Crystal	Space group	Case	Functional	Result
monoclinic B₄FeO₇	P2₁/m, #11	neutral V(O) center, Wyckoff position 4f at (0.19, 0.52, 0.45), in the O-rich limit	r2SCAN+U	change in net magnetisation 0.0 Bohr magnetons
SrUO4	Pbcm	-	DFT-r2SCAN	atomic volume 15 A^3/atom
C2H9N4O4P	Cc	-	r2SCAN+rVV10	electron effective mass m_e* along the a direction 2.0 m0; electron effective mass along the b axis 9.9 m0
Tl2ZnPdF6	P4/mmm	-	DFT-r2SCAN	ΔE_f -2.0 eV per atom
tetragonal Ba₅GaMg₄	P4/mmm, #123	-	DFT-r2SCAN	bulk modulus B 18 GPa
B2 BeRh	-	(111)-oriented surface, terminated by Be over Rh	DFT-r2SCAN	work function 4.8 eV
fresnoite-type barium titanium germanate	P4bm, #100	-	DFT-r2SCAN	powder SHG coefficient 3.09 pm/V; maximum second-order NLO coefficient d for co-polarized fundamental and SH waves 3.55 pm/V; Miller's rule coefficient Δ 0.260 pm/V
triclinic Ag₅Cl₈Cs	P1̄, #2	-	r2SCAN+rVV10	V_zz(Cs) 8.44 ×10²¹ V/m²; Cs quadrupolar asymmetry parameter η_Q 0.45; absolute value of eQV_zz/h at the cesium nucleus 0.700 MHz; maximum cesium nuclear quadrupole resonance (NQR) frequency 0.147 MHz